First-principles data

compound  symmetry  system  method  remark  result
tetragonal AlCuRh2  P4mm  -  r2SCAN meta-GGA  -  DOS near E_F (about ±0.2 eV) 0.818 states/eV per atom; average electron speed at the Fermi level 3.182 10⁵ m/s; orientationally averaged unscreened plasma frequency 4.716 eV; ħω_p,ab 5.382 eV; intraband plasma energy for polarisation parallel to the c axis 2.964 eV; orientation-averaged ρλ product 8.747 10⁻¹⁶ Ω m²
cubic SnTe2(110)  Pa-3  5.3 Å thin film  r2SCAN meta-GGA  doubtful: it includes the strain energy of another functional's geometry  specific surface energy 0.14 J/m^2
monoclinic La3O3Sb  C2/m  Te incorporated on the Sb sublattice  HSE06 hybrid DFT  -  (0/+) level relative to the valence band maximum 0.75 eV; donor ionization energy (0/+) 0.55 eV; acceptor ionization energy (−/0) 0.95 eV; (−/0) level's depth below the conduction band minimum 0.35 eV
monoclinic Mn(H2PO4)2·2H2O  P21/c  -  r²SCAN+U+rVV10 shifted to the HSE06 gap  -  n_∞ 1.56; ion-clamped dielectric constant 2.43; n(589 nm) 1.57; zero-frequency electronic birefringence Δn(0) 0.053; birefringence Δn at 589 nm 0.054; Abbe number 82
Cs2AgVS4  Fddd  -  r²SCAN+rVV10 shifted to the HSE06 gap  -  RI at 589 nm (along a) 2.50; refractive index n_b at 589 nm 2.36; refractive index for 589 nm light polarised parallel to the c-axis 2.32
rhombohedral CeLiTe2  R-3m  -  HSE06 hybrid DFT  -  calculated minimum direct energy gap 2.10 eV
triclinic B4BaO12V3  P1  -  r²SCAN+U  -  electron effective mass m_e* at 17° from a 15 mₑ; electron effective mass along a direction 21° from [101] 24 mₑ
Ca2Fe7O11  C2/m  (110) surface, ending in O over FeO (out of FeO2) and O, from the bulk band edges  HSE06 hybrid DFT  -  surface ionization energy 4.91 eV
tetragonal Ca4Hg3Sb  I4/mmm  -  r2SCAN meta-GGA  -  intensity reflection coefficient at 450 nm 53 %; intensity reflection coefficient at 550 nm 58 %; intensity reflection coefficient at 633 nm 63 %; intensity reflection coefficient at 650 nm 65 %
monoclinic I4MnNa  C2/m  -  HSE06 hybrid DFT  -  calculated single-spin-channel band gap 3.21 eV
orthorhombic NiPt5(010)  Cmmm  11.6 Å thin film  HSE06 hybrid DFT  doubtful: it includes the strain energy of another functional's geometry  specific surface energy 1.72 J/m^2
YAg  Cmcm  -  PET-OMAD-S (machine-learned potential)  -  lowest zone-center optical phonon frequency (negative if imaginary) 91.72 1/cm
orthorhombic CHf3Pd  Cmcm  -  r2SCAN meta-GGA  -  main component V_zz of the EFG tensor at Pd 11.2 ×10²¹ V/m²; (V_xx − V_yy)/V_zz at the Pd site 0.46; magnitude of C_Q(Pd) 178 MHz; Pd NQR frequency ν_NQR (highest line) 51.4 MHz; main component V_zz of the EFG tensor at C 0.40 ×10²¹ V/m²; (V_xx − V_yy)/V_zz at the C site 0.47
tetragonal Ni4Pt4Ta  I4/mmm  -  TM  doubtful: it includes the strain energy of another functional's geometry  E_form -0.26 eV/atom
monoclinic AlO4P  P21  (001) plane strained biaxially by -1.2%  PET-OMat-S (machine-learned potential)  without LO-TO splitting  highest-frequency Γ mode without LO–TO splitting 1230 1/cm
orthorhombic Al2B3N5  Imm2  at p = 6 GPa  GGA-PBEsol  without LO-TO splitting  highest-frequency Γ mode without LO–TO splitting 1057 1/cm
tetragonal Bi2ClErO4  P4/mmm  missing Cl atom, at the chemical potential limit most favorable to the defect  r²SCAN with HSE06 band edges  -  formation energy with the Fermi level at midgap -0.68 eV
tetragonal ordered Rb0.5K0.5NaSe  P4mm  -  r²SCAN+rVV10  -  closest Na–Se contact distance 2.90 Å; closest K–Se contact distance 3.36 Å; closest Rb–Se contact distance 3.37 Å
BaCu2GeSe4  I222  -  r²SCAN+rVV10  -  m*_h,b 0.37 mₑ; m_h* (∥ c) 0.53 mₑ; a-axis hole effective mass 0.94 mₑ
orthorhombic Ge3HfPt3Sc2  Amm2  -  r2SCAN meta-GGA  -  g(E_F) 0.59 per eV per atom
RhSi on InGaP2(001)  -  -  r2SCAN meta-GGA  -  interfacial energy σ 1.17 J/m^2
rhombohedral C2Li2MgO6  R-3m  -  GGA-PBEsol  -  lowest zone-center optical phonon frequency (negative if imaginary) -214.6 1/cm
monoclinic Li4O6TeZn  C2  -  r2SCAN meta-GGA  -  number of electrons in occupied 3d states per Zn atom 9.9; occupied Zn 3d band centre relative to the VBM -4.14 eV; number of electrons in occupied 5s states per Te atom 0.7; occupied Te 5s band centre relative to the VBM -9.18 eV; number of electrons in occupied 5p states per Te atom 1.3; occupied Te 5p band centre relative to the VBM -5.36 eV
triclinic AlGaMgSeTe3  P1  at 600 kelvin  r²SCAN+rVV10  -  lattice component of thermal conductivity (κ_l) 2.5 W/(m K); lattice thermal conductivity κ_pure of isotopically pure material 2.6 W/(m K); phonon thermal conductivity κ_ph in grains of size 100 nm 1.7 W/(m K); lattice thermal diffusivity α_L 1.9 mm²/s; constant-volume heat capacity 1.35 MJ/(m³ K); mode-heat-capacity-weighted average anharmonic linewidth as a percentage of frequency 2.3
monoclinic ordered CdGeAs0.5P1.5  C2  -  r2SCAN meta-GGA  -  percent change in lattice parameter a per 1% change in volume 0.36; per cent change in b-axis length for a unit-cell volume change of 1 per cent 0.31; percent change in lattice parameter c per 1% change in volume 0.31
orthorhombic ordered Mg0.5Zn0.5Se  Pmn21  missing Zn atom, at the chemical potential limit most favorable to the defect  r²SCAN+rVV10 with HSE06 band edges  -  formation energy with the Fermi level at midgap 1.49 eV
AgVO2F2  P21/m  -  r²SCAN with spin–orbit coupling  -  r²SCAN energy gap with spin-orbit interaction 1.26 eV
GaAl5PAs5  P3m1  +1.2% biaxial strain in the (0001) plane  GGA-PBEsol  -  calculated band gap 1.10 eV
orthorhombic BiGaO4Sr  Cmcm  p-type carriers  HSE06 with spin–orbit coupling  -  thermoelectric power (TEP) at 600 K with doping of 1e+18 per cubic centimetre 721 μV K⁻¹; thermoelectric power (TEP) at 600 K with doping of 1e+19 per cubic centimetre 523 μV K⁻¹; thermoelectric power (TEP) at 600 K with doping of 1e+20 per cubic centimetre 328 μV K⁻¹; thermoelectric power (TEP) at 600 K with doping of 1e+21 per cubic centimetre 152 μV K⁻¹
hexagonal Ag2In3PdY3  P-62m  -  r2SCAN meta-GGA  -  λ_dip (reflectance) 440 nm; R_min at the reflectivity dip 41 %
cubic MnPo  F-43m  -  r²SCANh  -  r2SCANh band gap 2.40 eV; r²SCANh direct–fundamental gap difference 0.00 eV
monoclinic GaGeZr2  P21/m  -  r2SCAN meta-GGA  metallic, and in good metals electrons carry most of the heat  B/G ratio 1.58; longitudinal wave speed c_L 5.78 km s⁻¹; transverse elastic wave velocity v_t 3.39 km s⁻¹; mean sound speed 3.76 km s⁻¹; Debye temperature (Θ_D) 420 K; κ_min 0.98 W/(m K)